DFT results

Bi10Te3 [R-3m]
functional: r2SCAN+rVV10
conventional cell volume (hexagonal axes): 1382 Å³
number of atoms in the cell: 39
volume per atom: 35.43 Å³

LaGa3Al2 [P-3m1]
functional: r2SCAN-L
conventional cell volume: 120.0 Å³
number of atoms in the cell: 6